According to r2SCAN, SrLaMgTaO₆ [No. 7] has a root-mean-square displacement of Sr along one axis at 0 K of 0.040 Å, a root-mean-square displacement of La along one axis at 0 K of 0.035 Å, a root-mean-square displacement of Mg along one axis at 0 K of 0.048 Å, a root-mean-square displacement of Ta along one axis at 0 K of 0.027 Å and a root-mean-square displacement of O along one axis at 0 K of 0.057 Å.

At the r2SCAN level, TiGeO₄ [No. 119] shows a root-mean-square displacement of Ti along one axis at 0 K of 0.036 Å, a root-mean-square displacement of Ge along one axis at 0 K of 0.033 Å and a root-mean-square displacement of O along one axis at 0 K of 0.053 Å.